Crystal	Symmetry	Functional	Isochoric heat capacity CV at T = 50 K [J/(mol K)]	Isochoric heat capacity CV at T = 100 K [J/(mol K)]	Isochoric heat capacity CV at T = 200 K [J/(mol K)]	Isochoric heat capacity CV at T = 298 K [J/(mol K)]	Isochoric heat capacity CV at T = 600 K [J/(mol K)]	Isochoric heat capacity CV at T = 1000 K [J/(mol K)]	experimental value
α-titanium nitride iodide (TiNI)	-	r2SCAN+rVV10	18.0	33.6	52.2	61.5	70.8	73.2	-
magnesium manganese antimonide Mg5MnSb4	#156	r2SCAN+rVV10	90	170	223	237	246	248	-
Heusler Co2MnSb	-	r2SCAN meta-GGA	17.2	55.2	84.4	92.4	98.0	99.2	-
magnesium orthotellurate (Mg3TeO6)	#146	r2SCAN meta-GGA	11	51	132	179	228	241	-
niobium dioxide (NbO2)	#12	r2SCAN meta-GGA	6.0	21.3	45.0	57.0	69.3	72.6	NbO2 (α, I41/a): heat capacity = 57.48 J/(mol K) (298.15 K)
BaSn2O2(OH)2	#11	r2SCAN+rVV10	50.4	90.9	135.9	162.0	191.7	204.3	-
potassium nitrate (KNO3)	#160	r2SCAN meta-GGA	33.5	59.0	74.0	84.0	105.0	116.0	KNO3 (Pnma): heat capacity = 96.3 J/(mol K) (298 K)
calcium metavanadate (CaV2O6)	#12	r2SCAN meta-GGA	27.9	71.1	131.4	162.9	202.5	216.0	heat capacity = 170.75 J/(mol K) (298 K)
scandium aluminum tungsten oxide ScAlWO6	#163	r2SCAN meta-GGA	16.2	51.3	118.8	159.3	204.3	216.9	-
Mg7Si8O22(O2)	#12	r2SCAN meta-GGA	51	195	460	624	842	920	-
SrNH	Pnma	r2SCAN meta-GGA	13.2	28.8	45.6	54.0	62.7	66.6	-
Ba3Sc2H2O5	#139	r2SCAN meta-GGA	52	112	191	234	278	292	-